Computed values

Crystal; Symmetry; Functional; Result
tetragonal VZrGe; I4/mmm; r2SCAN+rVV10; conventional cell volume (12 atoms) 201.0 Å³
hexagonal W3BaN6; P63/mcm; r2SCAN+rVV10; "conventional cell volume (20 atoms) 296.6 Å³; volume per atom 14.83 Å³"
rhombohedral lead titanium oxide; R-3; r2SCANh; conventional cell volume (hexagonal axes, Z = 6) 495.3 Å³
tetragonal MgRb2I4; I4/mmm; r2SCAN; "conventional cell volume 616.9 Å³; number of formula units Z 2"
orthorhombic PdCa2Si; Amm2; rev-vdW-DF2; "conventional cell volume 196.1 Å³; number of atoms in the cell 8"
TiMoSSe3; P3m1; LDA; conventional cell volume (Z = 1) 116.4 Å³
BaPtSn2; R-3m; MACE-MPA-0 (machine-learned potential); "conventional cell volume (hexagonal axes) 347.1 Å³; number of atoms in the cell 12"
AgCuHgSiTe4; I-4; r2SCAN; conventional cell volume (16 atoms) 475.8 Å³
CaFe2O4-type monocalcium gallate; -; HSE06; "conventional cell volume (Z = 4) 287.3 Å³; volume per atom 10.26 Å³"
cubic Ge2SiN4; Fd-3m; PET-OMat-S (machine-learned potential); conventional cell volume (Z = 8) 538.0 Å³
monoclinic MnS6F2; C2/m; rev-vdW-DF2; "conventional cell volume 333.8 Å³; number of atoms in the cell 18"
orthorhombic Sn4AlTl3; Cmmm; PBEsol; "conventional cell volume 420.7 Å³; number of atoms in the cell 16; volume per atom 26.29 Å³"
rhombohedral lutetium orthoaluminate; R32; MS1; "conventional cell volume (hexagonal axes) 331.2 Å³; number of atoms in the cell 30"
MgZn2O3; I-4m2; PET-OMat-S (machine-learned potential); "conventional cell volume 148.1 Å³; number of formula units Z 2"
rhombohedral TlLaS2; R-3m; HISS; "conventional cell volume (hexagonal axes, 12 atoms) 351.3 Å³; volume per atom 29.28 Å³"
tetragonal lutetium nickel borocarbide; I4/mmm; PBEsol; "conventional cell volume (Z = 2) 123.3 Å³; volume per atom 10.27 Å³"
CoSn3; Cmce; LDA; "conventional cell volume 627.8 Å³; number of atoms in the cell 32"
cubic GaY3C; Pm-3m; PET-MAD-S 1.6 (machine-learned potential); "conventional cell volume 113.8 Å³; number of atoms in the cell 5; volume per atom 22.76 Å³"
hexagonal Pd3Mg2Y3; P63/mcm; r2SCAN; "conventional cell volume 347.0 Å³; number of formula units Z 2"
wurtzite gallium monophosphide; P63mc; PET-MAD-S 1.6 (machine-learned potential); "conventional cell volume 80.95 Å³; number of formula units Z 2; volume per atom 20.24 Å³"
baddeleyite-type titanium(IV) oxide; -; LDA+U; conventional cell volume (Z = 4) 115.0 Å³
orthorhombic rubidium gallium tetrachloride; Pnma; r2SCAN+rVV10; "conventional cell volume 708.2 Å³; number of formula units Z 4"
Nb3Se2; I4/mmm; r2SCAN+rVV10; conventional cell volume (10 atoms) 195.6 Å³
Sr2Ag6Zn3; R-3c; r2SCAN; conventional cell volume (hexagonal axes, 66 atoms) 1377 Å³